DFT results

Crystal  Space group  Theory  Result
Y3C2  P-3m1  DFT-r2SCAN  r2SCAN λ⟨ω²⟩ with spin-orbit correction where applied 190 meV²; ω_log (r2SCAN, with any SOC correction) 23.7 meV
LaRu2Al2B  P4/mmm  DFT-r2SCAN  r2SCAN λ⟨ω²⟩ with spin-orbit correction where applied 181 meV²; ω_log (r2SCAN, with any SOC correction) 21.0 meV; superconducting thermodynamic critical field Bc at T = 0 K 0 mT